{"formula": "SrGeO3", "sg": "Pm-3m", "xc": "r2SCAN, of the electrons alone, at long wavelengths", "n": 2.069, "birefringence δ": 0.000}
{"formula": "Sr2GaNbO6", "sg": "I4/m", "xc": "r2SCAN, of the electrons alone, at long wavelengths", "n": 2.097, "birefringence δ": 0.008}
{"formula": "HoCuSnCl6", "sg": "R3", "xc": "PBEsol, of the electrons alone, at long wavelengths", "n": 2.031, "birefringence δ": 0.059}
{"formula": "BaCaTi2O6", "sg": "R3", "xc": "r2SCAN, of the electrons alone, at long wavelengths", "n": 2.291, "birefringence δ": 0.096}
{"formula": "BeTiO3", "sg": "Pmc2_1", "xc": "r2SCAN, of the electrons alone, at long wavelengths", "n": 1.937, "birefringence δ": 0.300}
{"formula": "CsAl(SeO4)2", "sg": "P-3", "xc": "r2SCAN, of the electrons alone, at long wavelengths", "n": 1.615, "birefringence δ": 0.022}
{"formula": "orthorhombic BeSiN2", "sg": "Pna21", "xc": "r2SCAN, of the electrons alone, at long wavelengths", "n": 2.067, "birefringence δ": 0.042}
{"formula": "K2LiTlF6", "sg": "Fm-3m", "xc": "r2SCAN, of the electrons alone, at long wavelengths", "n": 1.499, "birefringence δ": 0.000}